Calculated properties

Calculations on cubic N2 Na1 P1 (Fd-3m) with HSE06 hybrid DFT yield a computed band gap of 1.6 eV.
With r2SCAN meta-GGA, we obtain for trigonal strontium metatantalate (P-31m) a computed band gap of 5.0 eV. When SrTa2O6 (orthorhombic, Pnma) is measured, the band gap is 4.4 eV.
Calculations on SrSnGeO5 (C2/c) with r2SCAN meta-GGA yield a computed band gap of 3.3 eV.
Calculations on triclinic C₁₅H₁₇N₃O₃S (P-1) with HSE06 hybrid DFT yield a computed band gap of 2.7 eV.